ZnGa2As2S (Imm2) was studied in r²SCAN, where its unit cell volume equals 261.0 Å³ and its number of atoms in the cell equals 12. Within LDA, zinc-blende ZnS (F$\bar{4}$3m, cubic) is found to have a cell volume V of 149.6 Å³ and a number of formula units Z of 4. Within r2SCAN+U, FLi$_{5}$O$_{4}$V (Cc, monoclinic) is found to have a conventional cell volume of 430.3 Å³, a number of atoms in the cell of 44 and a volume per atom of 9.780 Å³. wolframite-type GaTaO4 (P2/c) was studied in r2SCAN+U, where its unit cell volume (12 atoms) equals 127.2 Å³. iron disilicide (P4/mmm, tetragonal) was studied in LDA, where its volume of the conventional unit cell equals 36.03 Å³ and its number of formula units Z equals 1. CaMo6Te8 (R-3) was studied in r2SCAN+rVV10, where its unit cell volume (hexagonal axes) equals 1120 Å³ and its number of atoms in the cell equals 45. Within r2SCAN-L, MnP-type palladium monogermanide (Pnma, orthorhombic) is found to have a volume of the conventional unit cell of 131.6 Å³ and a number of formula units Z of 4. Within r2SCAN+U, CoLiMg$_{2}$Mn$_{2}$O$_{8}$ (P4$_{3}$2$_{1}$2, tetragonal) is found to have a volume of the conventional unit cell (56 atoms) of 549.4 Å³. N$_{7}$Zr$_{8}$ (C2/m, monoclinic) was studied in r²SCAN, where its conventional cell volume (30 atoms) equals 386.7 Å³. Within LDA+U, BaPbMoWO8 (I-4) is found to have a conventional cell volume (Z = 2) of 358.7 Å³ and a volume per atom of 14.94 Å³. CCl$_{2}$KY$_{2}$ (P6$_{3}$/mmc, hexagonal) was studied in r²SCAN, where its unit cell volume (Z = 2) equals 261.5 Å³ and its volume per atom equals 21.79 Å³. Ca$_{2}$MgSr$_{2}$ (I4/mmm, tetragonal) was studied in PET-OMAD-S (machine-learned potential), where its unit cell volume equals 407.1 Å³ and its number of formula units Z equals 2. AgBiS$_{4}$Sn (Imma, orthorhombic) was studied in r2SCAN+rVV10, where its conventional cell volume equals 678.7 Å³ and its number of formula units Z equals 4. Au$_{2}$Bi$_{3}$In (P4/mmm, tetragonal) was studied in GGA-PBEsol, where its conventional cell volume equals 149.5 Å³ and its number of formula units Z equals 1. Within PET-OMat-S (machine-learned potential), CuNi (P4/mmm, tetragonal) is found to have a volume of the conventional unit cell of 67.41 Å³, a number of atoms in the cell of 6 and a volume per atom of 11.24 Å³. Within N12, Ir2In2B (C2/m) is found to have a cell volume V (10 atoms) of 155.7 Å³ and a volume per atom of 15.57 Å³.